First-principles data

Q: What does DFT-r2SCAN give for Ba2MgAg2 (#12)?
A: The unscreened intraband plasma energy is 2.70 eV, the smallest principal Drude plasma energy ħω_p is 2.42 eV, the position of the lowest plasmon resonance is 7.86 eV, the localized surface plasmon resonance quality factor −ε1/ε2 at 633 nm is 0.92, the percentage of solar radiation absorbed by an opaque slab is 35 % and the luminous transmittance of a 10 nm thick film is 46 %.

Q: What does r2SCAN + spin-orbit coupling give for Y2Mn2O7 (#227)?
A: The local orbital moment on Mn for spin quantisation along the a axis is -0.016 μ_B.

Q: What does DFT-r2SCAN give for LaInGe (#63)?
A: The CIELAB lightness L* is 76, the CIELAB a* is 0.00, the color parameter b* is -2 and the CIELAB chroma C* is 2.

Q: What does DFT-r2SCAN give for Mn2VTe4 (#12)?
A: The modulus of the vanadium nuclear quadrupole coupling e²Qq/h is 1.58 MHz and the highest ν_NQR(V) is 0.328 MHz.

Q: What does DFT-r2SCAN give for Zr3Cu4Sn6 (#139)?
A: The mean Zr Bader volume is 16.8 Å^3, the mean Cu Bader volume is 14.9 Å^3 and the mean Sn Bader volume is 24.1 Å^3.

Q: What does DFT-r2SCAN give for NdCoAl4 (#51)?
A: The unscreened plasma frequency is 1.99 eV, the rms Fermi velocity ⟨v_F²⟩^(1/2) is 3.27 ×10⁵ m/s, the resistivity–mean free path product (ρλ) is 47.6 ×10⁻¹⁶ Ω m², the smallest intraband plasma frequency is 1.83 eV, the maximum plasma frequency is 2.07 eV and the figure of merit ρλ along the optimal transport axis is 43.0 ×10⁻¹⁶ Ω m².

In the lab, TiO2 (I41/amd) shows a band gap of 3.2 eV (anatase, bulk).
Task: estimate the an optimally tuned hybrid result for anatase TiO2.
Answer: theoretical energy band gap 3.77 eV

Q: What does DFT-r2SCAN give for the NiSi2/Si(100) contact, with Ca segregated at the interface?
A: The interface energy is 0.22 J/m2.

Task: estimate the DFT-r2SCAN result for Sc3MgAg2 (P4/mmm).
Answer: imaginary part of the interband dielectric function at 0.5 eV 47, imaginary part of the interband dielectric function at 0.75 eV 22, imaginary part of the interband dielectric function at 1 eV 16, imaginary part of the interband dielectric function at 1.25 eV 16, imaginary part of the interband dielectric function at 1.5 eV 14 and imaginary part of the interband dielectric function at 2 eV 10

Q: What does MACE-MPA-0+D3(BJ) (machine-learned potential) give for C2H2N2S (Pnma)?
A: The lowest Γ-point phonon frequency excluding acoustic modes (imaginary reported as negative) is 44.63 cm⁻¹.

Task: estimate the DFT-PBEsol result for LaPt3Si (P4mm).
Answer: Allen–Dynes logarithmic average frequency 12.1 meV, clean-limit London penetration depth 56 nm, intrinsic coherence length ξ0 371 nm, superconducting gap anisotropy on the Fermi surface 31 % and λ⟨ω²⟩ 158 meV²

Task: estimate the DFT-r2SCAN result for a crystalline TiC gate electrode on amorphous Al2O3, with 2 interfacial O atoms per nm² (remark: a learned potential made the glass).
Answer: Φm of the separated electrode 4.613 eV and unrelaxed Wad 3.289 J/m2